Simulation summary

Q: What does r²SCAN give for ordered Pt₂Ge₀.₅Si₀.₅ [#123]?
A: The hull distance is 0.0 meV atom⁻¹, the cohesive energy Ec is 5.81 eV per atom, the density of states at the Fermi energy is 0.24 per eV per atom, the Sommerfeld parameter γ from the bare DOS at EF is 1.74 mJ/(mol K²), the ρ_calc is 15.2 g/cc and the SOC-corrected formation energy is -0.560 eV per atom.